Within PBEsol, a B atom occupying an O lattice site (site 1 of 2) in strontium nickel oxide SrNi4O8 (R-3m) (substitution level 1/16) (remark: doubtful) is found to have a mean distance from the doped site to its 3 nearest neighbours of 1.380 Å and a change in volume per atom of 3.460 %.